Ba4MgSn (P4/mmm) | HISS | unit cell volume 296.4 Å³ | number of atoms in the cell 6
Rb$_{2}$CrF$_{5}$ (Pnma, orthorhombic) | r²SCAN+rVV10 | unit cell volume 501.4 Å³ | number of atoms in the cell 32 | volume per atom 15.67 Å³
PbGe$_{3}$ (C2/m, monoclinic) | PET-OMat-S (machine-learned potential) | unit cell volume 455.8 Å³ | number of atoms in the cell 16
Zr$_{2}$BC (R-3m, rhombohedral) | GGA-PBE | unit cell volume (hexagonal axes, 12 atoms) 166.0 Å³